Calculated properties

ordered Ge0.75Si0.25 (space group I-42d, tetragonal) by PBEsol => unit cell volume (16 atoms) 352.2 Å³
Pb4SnTe5 (space group Immm, orthorhombic) by HSE06 => cell volume (Z = 2) 682.3 Å³